[r2SCAN+rVV10] C20H13BrClN3O in P-1: average C Bader charge = 0.18 e, average H Bader charge = 0.07 e, average O Bader charge = -1.17 e, average N Bader charge = -0.99 e, average Br Bader charge = -0.09 e, average Cl Bader charge = -0.22 e